Task: estimate the r²SCAN result for BaCaLa2Rh [P4/mmm, #123].
Answer: unit cell volume (Z = 1) 193.1 Å³

Task: estimate the HSE result for CuH2Zr2 [I4/mmm, #139] (remark: doubtful: it relaxed to a cell whose proportions differ from the given one's by over 8%).
Answer: volume of the conventional unit cell 124.8 Å³ and number of atoms in the cell 10

Q: What does PW91 give for As2In6P3Sb [P3m1, #156]?
A: The unit-cell volume (Z = 1) is 353.8 Å³.

Task: estimate the r²SCAN result for CoW [Pm-3m, #221] (remark: not the ground state).
Answer: unit cell volume 27.00 Å³ and number of atoms in the cell 2

Task: estimate the r²SCAN result for Cu2O6Sr3 [I4/mmm, #139].
Answer: cell volume V (Z = 2) 293.7 Å³ and volume per atom 13.35 Å³

Task: estimate the r²SCAN result for BeO4Pb3 [P6_3, #173].
Answer: volume of the unit cell 285.6 Å³ and number of atoms in the cell 16

Task: estimate the r²SCAN result for GeInN2Nb4 [P-6m2, #187].
Answer: volume of the unit cell (8 atoms) 119.0 Å³

Task: estimate the r2SCAN+D4 result for TaSi2P4 [R3m].
Answer: unit cell volume (hexagonal axes) 403.8 Å³ and number of formula units Z 3

Task: estimate the r²SCAN result for N2NiTi [R-3m, #166].
Answer: volume of the unit cell (hexagonal axes, Z = 3) 111.1 Å³

Task: estimate the r²SCAN result for TaV [Cmmm, #65].
Answer: cell volume V (4 atoms) 64.60 Å³ and volume per atom 16.15 Å³

Q: What does optB88-vdW give for AsLaZn [P6_3/mmc, #194]?
A: The conventional cell volume is 140.1 Å³ and the number of formula units Z is 2.

Task: estimate the r²SCAN result for CGe3SnTi3 [P3m1, #156].
Answer: unit cell volume (8 atoms) 148.6 Å³

Task: estimate the r²SCAN result for N4Ti2Y3 [C2/m, #12].
Answer: cell volume V (18 atoms) 254.3 Å³

Q: What does r²SCAN give for F6TiW [P-1, #2]?
A: The volume of the unit cell (8 atoms) is 110.6 Å³ and the volume per atom is 13.82 Å³.

Q: What does GGA-PBEsol give for CoPdSi2 [P4mm, #99]?
A: The unit cell volume is 49.91 Å³, the number of atoms in the cell is 4 and the volume per atom is 12.48 Å³.

Q: What does MACE-MPA-0 (machine-learned potential) give for CsI6RbSn [I-4m2, #119] (remark: doubtful)?
A: The unit cell volume is 850.7 Å³ and the number of atoms in the cell is 18.

Task: estimate the r2SCAN+U result for Fe5Li4O20Rb10 [Cmc2_1, #36].
Answer: volume of the conventional unit cell (156 atoms) 2627 Å³ and volume per atom 16.84 Å³

Q: What does HISS give for BCuO2 [I-42d, #122]?
A: The conventional cell volume is 127.2 Å³, the number of atoms in the cell is 16 and the volume per atom is 7.950 Å³.

Task: estimate the Vashishta (force field) result for beta-tridymite O2Si [P6_3/mmc, #194].
Answer: volume of the conventional unit cell 205.7 Å³, number of atoms in the cell 12 and volume per atom 17.14 Å³

Task: estimate the SevenNet-l3i5 (machine-learned potential) result for GaInO3 [C2/m, #12].
Answer: cell volume V (20 atoms) 240.3 Å³

Q: What does r²SCAN give for Ni2ScSn2Ta [Pmn2_1, #31]?
A: The unit cell volume (12 atoms) is 218.3 Å³ and the volume per atom is 18.19 Å³.

Task: estimate the GGA-PBEsol result for GeSi [Imm2, #44].
Answer: volume of the conventional unit cell 425.3 Å³, number of formula units Z 10 and volume per atom 21.27 Å³

Task: estimate the MACE-MPA-0+D3(BJ) (machine-learned potential) result for Ba2O6SnTi [Fm-3m, #225].
Answer: unit cell volume (Z = 4) 539.8 Å³

Task: estimate the MACE-MPA-0 (machine-learned potential) result for NOSb [Cc, #9].
Answer: cell volume 275.6 Å³, number of atoms in the cell 12 and volume per atom 22.97 Å³